Computed values

Compound  Symmetry  Case  Method  Remark  Highest-frequency Γ mode without LO–TO splitting [cm⁻¹]
Pt₂S₃Se₅Ti₂  Pm  +0.75% uniaxial strain along [001]  rVV10  without LO-TO splitting  312
Ba2ZrSnO6  Fm-3m  at 2 GPa  DFT (PBEsol)  without LO-TO splitting  782